Simulation summary

Ti2GaGe3 [Amm2], +2.4% isotropic strain within the (001) plane by r²SCAN -> lowest optical phonon at the zone centre (negative if imaginary) 95.66 cm⁻¹
Sc5CoAg2 [Pbam] by r²SCAN -> net magnetic moment 0.0 μB per atom
Cu2HfSe3 [C2/m], point defect Fe_Hf by HSE06 -> transition level above valence band (-1/-2) 0.93 eV, transition level below conduction band (-1/-2) 0.34 eV
Cr3(PO4)2 [P-1] by r2SCAN+U -> computed band gap 2.6 eV
KNaSO4 [P-3m1], holes by r2SCAN + spin-orbit coupling (remark: The holes are so heavy that they may hop rather than move in bands, which the calculation assumes) -> highest power factor over relaxation time (300 K) 21 ×10¹⁰ W/(m K² s), highest power factor over relaxation time (600 K) 22 ×10¹⁰ W/(m K² s), highest power factor over relaxation time (900 K) 21 ×10¹⁰ W/(m K² s)
V7Ge [I4/mmm], (100) surface, 10.5 Å film by AM05 -> density of states within about 0.2 eV of the Fermi level 1.357 states/eV per atom
Sr4Nb3O10 [I4/mmm] by r²SCAN -> elastic constant (C11) 323 GPa, elastic constant (C12) 75.4 GPa, elastic constant (C13) 96.3 GPa, elastic constant (C33) 296 GPa, elastic constant (C44) 62.2 GPa, elastic constant (C66) 58.3 GPa
Y3Zn4Ge4 [Immm] by r²SCAN -> states at the Fermi level per eV per atom of its element (Y 4d) 0.59, states at the Fermi level per eV per atom of its element (Zn 3d) 0.010, states at the Fermi level per eV per atom of its element (Ge 4s) 0.009, states at the Fermi level per eV per atom of its element (Ge 4p) 0.13
MgNi4B [P6/mmm] by r²SCAN -> computed band gap 0.0 eV
CsCaBi [P4/nmm], at 3 GPa by PBEsol (remark: doubtful: two programs disagree under PBEsol) -> mean electron effective mass 0.17 electron masses
Ba2Cu3ZnF14 [C2/c] by HSE06 -> computed least direct gap 2.03 eV
V2Rh3Ir3 [Pm] by r²SCAN -> interband ε2 (3 eV) 32, interband ε2 (5 eV) 8.8
ordered Hf1.5Zr0.5Sb [C2/m] by HSE06 -> density of states within about 0.4 eV of the Fermi level 0.479 states/eV per atom, energy of mixing from Zr2Sb and Hf2Sb in the I4/mmm structure 7.049 meV/atom
B2CS [I-42d] by r2SCAN shifted to the HSE06 gap -> computed onset above band gap 2.21 eV, onset of direct absorption at 10 per μm 4.87 eV, direct absorption at 589 nm 0.00 per μm, efficiency of an ideal solar cell 0.5 μm thick by direct absorption 0.4 %
La2NiPt [P2_1/m] by r²SCAN -> states at the Fermi level per eV per atom of its element (La 5d) 0.91, states at the Fermi level per eV per atom of its element (La 4f) 0.091, states at the Fermi level per eV per atom of its element (Ni 3d) 0.30, states at the Fermi level per eV per atom of its element (Pt 5d) 0.13
La2YPt4Ge3 [P-4m2] by r²SCAN -> absorption of a small sphere in water (400 to 700 nm) 16 μm²/μm³, absorption of a small sphere in water (700 to 1350 nm) 8.0 μm²/μm³
SrTaIr(100) slab [P4/nmm], 9.0 Å thick film by PBEsol -> surface energy 1.5 J/m²
Fm-3m TiN(100) on Pmc21 AlGaN2(010) [wurtzite (10-10)] by r2SCAN+rVV10 -> shortest distance across 2.14 Å, interface dipole -1.33 eV
Mn3OF5 [P1] by r2SCAN+U -> electron mass (at 11° from b) 1.6 m_e, electron mass (at 5° from c) 4.1 m_e
Rb3ZnCl5 [I4/mcm] by r2SCAN+rVV10 -> electron mass (in the ab plane) 0.47 m_e, electron mass (along c) 0.43 m_e
CuZn3Ti4N8 [P1], double counting: fixed, bands: pbesol, kelvin: 600 by PBEsol+DMFT at 600 K with a fixed double counting, paramagnetic -> paramagnet's gap by DMFT 0.0 eV, mass enhancement by DMFT 1.35, electronic heat capacity coefficient γ by DMFT, per formula unit 7.7 mJ/(mol K²), paramagnet's largest lasting local moment along one axis by DMFT 0.22 μB, largest instantaneous local moment along one axis by DMFT 0.72 μB
Ni3Rh4Ir2 [C2/m] by r2SCAN + spin-orbit coupling -> magnetic anisotropy constant 2.57 MJ/m³, magnetic anisotropy energy 0.62 meV per magnetic atom, magnetic anisotropy field 16 T, magnetic hardness parameter 4.49, bound on the energy product 32 kJ/m³, spin magnetisation 0.40 T
Cs3RhI6 [C2/m] by r2SCAN+rVV10 -> volume 46 Å³ per atom
PdAsS [P2_13], neutral point defect v_As, μ_As at the As-rich limit by r²SCAN -> unrelaxed formation energy 1.88 eV, change of net moment 0.0 μB